Computed values

tetragonal Al6RhLa(1 0 2) slab in P4/mmm, terminated by Al over 2 Al | r2SCAN meta-GGA | surface energy: 1.2 J/m²
monoclinic CaSb2(1 0 -2) slab in P21/m, terminated by Sb over Sb and Ca | r2SCAN+rVV10 | surface energy: 0.5 J/m²
orthorhombic Sn2Se3(0 0 1) slab in Pnma, terminated by Se over Sn | r2SCAN+rVV10 | surface energy: 0.2 J/m²
monoclinic VSr2N3(0 0 1) slab in C2/c, terminated by N over Sr | r2SCAN meta-GGA | surface energy: 1.1 J/m²
Ta3WNi2N in Fd-3m, (110) surface, no spin | r2SCAN meta-GGA | surface energy: 3.2 J/m²
hexagonal In3Ag2K(21-30) slab in P6/mmm | r2SCAN meta-GGA | surface energy: 0.5 J/m²
tetragonal Co5GeSi4(1 1 0) slab in P4/m, thickness t = 13.6 Å | DFT-LDA (remark: doubtful: it includes the strain energy of another functional's geometry) | surface energy: 1.6 J/m²
CaCuBi in P63/mmc, (10-12) surface | r2SCAN+rVV10 | surface energy: 0.8 J/m²
hexagonal Pt3Co13(10-11) slab in P-6m2 | r2SCAN meta-GGA | surface energy: 2.2 J/m²
SrNi4In2 in I4/mcm, (101) surface, 8.3 Å film | mBEEF (remark: doubtful: it includes the strain energy of another functional's geometry) | surface energy: 1.1 J/m²
Er2RuIn in P4/mmm, (102) surface, ending in Er over RuIn | r2SCAN meta-GGA | surface energy: 1.3 J/m²
tetragonal Be2PoTe(1 1 2) slab in I-42d | r2SCAN+rVV10 | surface energy: 0.7 J/m²
orthorhombic AlAuLa(1 0 0) slab in Pnma, terminated by Au over Al | r2SCAN meta-GGA | surface energy: 1.3 J/m²
CsMnH3 in P63/mmc, (11-20) surface | r2SCAN meta-GGA | surface energy: 0.3 J/m²
tetragonal Be2SbI(1 0 1) slab in I-42d | r2SCAN+rVV10 | surface energy: 0.5 J/m²
monoclinic RuZnO4(0 1 0) slab in P2/c | r2SCAN meta-GGA | surface energy: 0.6 J/m²